Simulation summary

Q: What does hybrid DFT (HSE06) give for Ag2AlInSe6Zn2 (P1)?
A: The unit cell volume (12 atoms) is 304.3 Å³.

Task: estimate the MACE-MPA-0 (machine-learned potential) result for TiSiN2O (Cm).
Answer: unit-cell volume (Z = 4) 264.0 Å³

Q: What does DFT (r2SCAN) give for BeSe3TeZn3 (P3m1)?
A: The unit cell volume is 182.5 Å³, the number of atoms in the cell is 8 and the volume per atom is 22.81 Å³.

Q: What does DFT-PBEsol give for GeTiZr (I4/mmm)?
A: The conventional cell volume (Z = 4) is 210.8 Å³ and the volume per atom is 17.57 Å³.

Q: What does PET-OMAD-S (machine-learned potential) give for Y2GeSb (Cmcm)?
A: The volume of the conventional unit cell is 405.1 Å³, the number of atoms in the cell is 16 and the volume per atom is 25.32 Å³.

Q: What does PBE+D3(BJ) give for In6S3Se2Te (Cm)?
A: The unit cell volume is 691.3 Å³, the number of formula units Z is 2 and the volume per atom is 28.81 Å³.

Task: estimate the PBE+U result for CuGdO8Pt6 (Pm-3).
Answer: unit cell volume (16 atoms) 200.2 Å³

Task: estimate the PBE+D3(BJ) result for LaLuTe6 (Amm2).
Answer: unit cell volume (Z = 2) 474.6 Å³

Q: What does r2SCAN+U give for KPaVO4 (Imma)?
A: The volume of the conventional unit cell is 442.7 Å³ and the number of formula units Z is 4.

Task: estimate the DFT-PBEsol result for GeO8SiSnTi (Imm2).
Answer: unit-cell volume 238.2 Å³, number of atoms in the cell 24 and volume per atom 9.927 Å³

Q: What does r2SCAN+U give for Al7MoO32W8 (Cm)?
A: The cell volume V (96 atoms) is 976.3 Å³.

Q: What does DFT (r2SCAN) give for elpasolite F6NaRb2Y?
A: The volume of the conventional unit cell is 688.4 Å³, the number of formula units Z is 4 and the volume per atom is 17.21 Å³.

Task: estimate the hybrid DFT (HSE06) result for GeSn4Te5 (I4).
Answer: unit cell volume 628.1 Å³ and number of formula units Z 2

Q: What does SevenNet-0 (machine-learned potential) give for As2Ga5N3 (C2)?
A: The unit cell volume is 326.3 Å³ and the number of atoms in the cell is 20.

Q: What does hybrid DFT (HSE06) give for NaCaYF6 (P3)?
A: The cell volume is 110.7 Å³, the number of formula units Z is 1 and the volume per atom is 12.30 Å³.

Task: estimate the DFT-PBEsol result for AlMo5Ti4 (P4/mmm).
Answer: volume of the unit cell 152.8 Å³ and number of atoms in the cell 10